CaMgSn2As4 [I-4] by r2SCAN+rVV10 => volume of the unit cell 469.8 Å³, number of formula units Z 2
CdSe [P6₃/mmc] by PET-OMat-S (machine-learned potential) => volume of the unit cell 96.25 Å³, number of atoms in the cell 4
HfRu₃B [Pm3̄m] by mBEEF => volume of the unit cell 67.05 Å³, number of formula units Z 1
Lu₃PtAl₃Si₂ [P6̄2m] by r²SCAN => volume of the unit cell (Z = 1) 163.9 Å³
Mg2AlNbO6 [Fm-3m] by HSE06 => volume of the unit cell (40 atoms) 428.3 Å³
HfGaAl [P4/nmm] by PBEsol => volume of the unit cell (6 atoms) 102.8 Å³
cubic perovskite RbPbI₃ by r²SCAN => volume of the unit cell 254.4 Å³, number of atoms in the cell 5
Na3NbO8 [I-42m] by SevenNet-l3i5 (machine-learned potential) => volume of the unit cell (24 atoms) 326.3 Å³, volume per atom 13.60 Å³
Cs2SiAs2 [Ibam] by r²SCAN => volume of the unit cell 723.2 Å³, number of formula units Z 4
CaSbNO2 [Ima2] by HSE06 => volume of the unit cell 246.3 Å³, number of formula units Z 4
GdRuSi [P4/nmm] by r²SCAN => volume of the unit cell (Z = 2) 117.7 Å³, volume per atom 19.62 Å³
HfZr₂N₃ [P3̄m1] by MACE-MPA-0 (machine-learned potential) => volume of the unit cell (Z = 1) 72.30 Å³
Nb₂Pt [P4/nmm] by optPBE-vdW => volume of the unit cell 105.2 Å³, number of atoms in the cell 6
TiTe₃ [P4/mmm] by SCAN+rVV10 => volume of the unit cell (4 atoms) 112.7 Å³
CuGa2SiN4 [P-6m2] by PBEsol => volume of the unit cell (Z = 1) 82.33 Å³
Ni2Pd6Pt [C2/m] by r²SCAN => volume of the unit cell (Z = 2) 255.6 Å³, volume per atom 14.20 Å³
BaSr2In6O12 [P-6] by r²SCAN => volume of the unit cell (21 atoms) 286.7 Å³
BiSn3S6 [P21/m] by r2SCAN+rVV10 => volume of the unit cell (20 atoms) 489.2 Å³
ScPtCuSn [F4̄3m] by PET-OMat-S (machine-learned potential) => volume of the unit cell 276.8 Å³, number of atoms in the cell 16, volume per atom 17.30 Å³
Rb₂Ti₂O₅ [C2/m] by r²SCAN => volume of the unit cell 298.8 Å³, number of formula units Z 2
Zr2SSeTe2 [P3m1] by r2SCAN+rVV10 => volume of the unit cell (6 atoms) 166.0 Å³
Na2Li7Mg3Au6In3Sn3 [P3m1] by r2SCAN+rVV10 => volume of the unit cell (Z = 1) 430.3 Å³
cubic perovskite NaGeI₃ by PET-OMat-S (machine-learned potential) => volume of the unit cell (Z = 1) 208.2 Å³
Ca₂AgNi₂V₂O₈(AsO₄) [I4₁/acd] by r2SCAN+U => volume of the unit cell (Z = 8) 1902 Å³
Rb₂SeI₄ [I4/mmm] by r2SCAN+rVV10 => volume of the unit cell (14 atoms) 626.8 Å³
TiTaAlC [P6̄m2] by r²SCAN => volume of the unit cell (Z = 2) 112.0 Å³, volume per atom 14.00 Å³
Rb₂GdTbTe₄ [P3̄m1] by r2SCAN+rVV10 => volume of the unit cell (Z = 1) 297.1 Å³
In3GaSe4 [Pm-3m] by r²SCAN => volume of the unit cell 192.6 Å³, number of atoms in the cell 8
Cd3HgZn3Te7 [R3m] by PBEsol => volume of the unit cell (hexagonal axes) 1322 Å³, number of atoms in the cell 42
InGaAl₂P₂Sb₂ [P2] by r2SCANh => volume of the unit cell 205.6 Å³, number of atoms in the cell 8
SnSe2 [I-42d] by WC (remark: doubtful: it relaxed to a cell whose proportions differ from the given one's by over 8%) => volume of the unit cell 359.5 Å³, number of formula units Z 4
beta-HgS [F4̄3m] by AM05 => volume of the unit cell 206.0 Å³, number of atoms in the cell 8